Simulation summary

When SnSiO4 in #65 is calculated with WC, the volume of the conventional unit cell (12 atoms) is 121.8 Å³ and the volume per atom is 10.15 Å³. We ran SevenNet-0 (machine-learned potential) on CaCoF5 in #12 and found that its volume of the conventional unit cell is 205.8 Å³, its number of formula units Z is 2 and its volume per atom is 14.70 Å³. When Mo2Se3Te in #160 is calculated with r2SCAN+rVV10, the volume of the conventional unit cell (hexagonal axes, 18 atoms) is 392.5 Å³. When CrMn2Ir in #225 is calculated with MS-PBEl (remark: doubtful), the volume of the conventional unit cell is 218.8 Å³ and the number of formula units Z is 4. We ran r²SCAN on W3Sn in #223 and found that its volume of the conventional unit cell (Z = 2) is 134.0 Å³. When SbGaS3 in #161 is calculated with LDA, the volume of the conventional unit cell (hexagonal axes) is 629.9 Å³, the number of atoms in the cell is 30 and the volume per atom is 21.00 Å³. When Cd3HgSeS3 in #38 is calculated with HSE06, the volume of the conventional unit cell is 424.5 Å³ and the number of atoms in the cell is 16. We ran LDA on bismuth antimonide in #186 and found that its volume of the conventional unit cell is 156.9 Å³, its number of atoms in the cell is 4 and its volume per atom is 39.22 Å³. We ran PBEsol on ZrTiS4 in #115 and found that its volume of the conventional unit cell is 112.8 Å³, its number of formula units Z is 1 and its volume per atom is 18.80 Å³. When Ti3OsB4 in #38 is calculated with PBEsol, the volume of the conventional unit cell (16 atoms) is 158.9 Å³. When TaNi2B2 in #139 is calculated with PBEsol, the volume of the conventional unit cell (10 atoms) is 95.03 Å³ and the volume per atom is 9.503 Å³. We ran r²SCAN on Cs2LiFe(CN)6 in #225 and found that its volume of the conventional unit cell is 1167 Å³ and its number of atoms in the cell is 64. We ran rVV10 on NbWMoSe6 in #156 and found that its volume of the conventional unit cell (Z = 1) is 195.6 Å³ and its volume per atom is 21.73 Å³. We ran HSE06 on RbYO2 in #166 and found that its volume of the conventional unit cell (hexagonal axes) is 204.6 Å³ and its number of atoms in the cell is 12. We ran PET-OMat-S (machine-learned potential) on Sn2FeNbO6 in #25 and found that its volume of the conventional unit cell (Z = 1) is 143.9 Å³. When Ga3Al2Bi5 in #5 is calculated with r2SCAN+D4, the volume of the conventional unit cell is 635.0 Å³ and the number of formula units Z is 2. We ran r2SCAN+rVV10 on Tl2ReBr2F4 in #12 and found that its volume of the conventional unit cell is 380.2 Å³, its number of atoms in the cell is 18 and its volume per atom is 21.12 Å³. When Zn3MnO4 in #31 is calculated with r2SCAN+U, the volume of the conventional unit cell is 195.5 Å³, the number of atoms in the cell is 16 and the volume per atom is 12.22 Å³. We ran PET-OMat-S (machine-learned potential) on Cs2CeI6 in #164 and found that its volume of the conventional unit cell (9 atoms) is 453.4 Å³ and its volume per atom is 50.37 Å³. We ran r²SCAN on Mg4Bi3SbO14 in C2/m and found that its volume of the conventional unit cell (Z = 2) is 538.9 Å³ and its volume per atom is 12.25 Å³. We ran PBEsol on AgSe3 in #229 and found that its volume of the conventional unit cell is 162.9 Å³ and its number of atoms in the cell is 8. We ran PET-OMat-S (machine-learned potential) on Sc4Ag2CuAl in R-3m and found that its volume of the conventional unit cell (hexagonal axes, Z = 3) is 466.8 Å³. When Cs5(N3)Cl4 in P4/mmm is calculated with r2SCAN+rVV10, the volume of the conventional unit cell (12 atoms) is 361.8 Å³. We ran r²SCAN on BiSbTe2O7 in #5 and found that its volume of the conventional unit cell (Z = 2) is 363.9 Å³. We ran r2SCAN+rVV10 on Sr2Ca2Sb2Te in I4/mmm and found that its volume of the conventional unit cell (Z = 2) is 539.4 Å³ and its volume per atom is 38.53 Å³. When Pb3Mo2O9 in #166 is calculated with r2SCANh, the volume of the conventional unit cell (hexagonal axes) is 543.1 Å³, the number of atoms in the cell is 42 and the volume per atom is 12.93 Å³. When ScNiCuAl in #216 is calculated with r²SCAN, the volume of the conventional unit cell is 225.4 Å³ and the number of atoms in the cell is 16. When EuB2O3F2 in #14 is calculated with r²SCAN, the volume of the conventional unit cell is 317.4 Å³, the number of formula units Z is 4 and the volume per atom is 9.920 Å³. When tungsten trisulfide in #74 is calculated with HSE06, the volume of the conventional unit cell is 305.8 Å³ and the number of atoms in the cell is 16. When alpha-ThSi2-type lanthanum disilicide is calculated with r²SCAN, the volume of the conventional unit cell is 262.3 Å³ and the number of atoms in the cell is 12. When SrLaBi in #139 is calculated with PET-OMat-S (machine-learned potential), the volume of the conventional unit cell is 445.6 Å³ and the number of formula units Z is 4. We ran PBEsol on CoNi2Si6 in #71 and found that its volume of the conventional unit cell (Z = 2) is 230.2 Å³.